BiTaC2 (space group P63mc) was studied in PBE+D3(BJ), where its volume of the conventional unit cell (8 atoms) equals 145.8 Å³ and its volume per atom equals 18.23 Å³.
RbSH (space group R3m) was studied in r2SCAN+rVV10, where its volume of the conventional unit cell (hexagonal axes, 9 atoms) equals 229.8 Å³.
Within DFT-LDA, RuPdTiSi6 (space group P3m1) is found to have a volume of the conventional unit cell of 136.9 Å³ and a number of atoms in the cell of 9.
Within MACE-MPA-0 (machine-learned potential), ordered Cs0.5K1.5S (space group I-42d) is found to have a volume of the conventional unit cell (24 atoms) of 912.9 Å³.
Within DFT (PBEsol), HfSc3 (space group P-6m2) is found to have a volume of the conventional unit cell of 91.83 Å³ and a number of atoms in the cell of 4.
cubic CeO2 was studied in revTPSS, where its volume of the conventional unit cell (12 atoms) equals 160.7 Å³.
Within r2SCAN meta-GGA, Ta2Fe3GaAs (space group R3m) is found to have a volume of the conventional unit cell (hexagonal axes, Z = 3) of 288.1 Å³ and a volume per atom of 13.72 Å³.
Within r2SCAN meta-GGA, pyrochlore In2Si2O7 is found to have a volume of the conventional unit cell (88 atoms) of 839.0 Å³.
Within DFT-LDA, RuAuP (space group F-43m) is found to have a volume of the conventional unit cell (12 atoms) of 178.4 Å³.
Au4Ag2Bi3 (space group C2/m) was studied in vdW-DF-cx, where its volume of the conventional unit cell equals 393.2 Å³ and its number of formula units Z equals 2.
Within rev-vdW-DF2, Si2Te3 (space group P-31m) is found to have a volume of the conventional unit cell of 282.2 Å³, a number of atoms in the cell of 10 and a volume per atom of 28.22 Å³.
Within r2SCAN meta-GGA, Ca3YAl8 (space group P3m1) is found to have a volume of the conventional unit cell (12 atoms) of 250.7 Å³.